DFT results

r2SCAN+U run on MnSn2NbO8 (space group Cmmm, No. 65) finished: density = 6.13 g/cm³